Rb2Mn3S4 (rubidium manganese sulfide) (Ibam)
functional: r2SCAN+rVV10
cell volume: 864.7 Å³
number of atoms in the cell: 36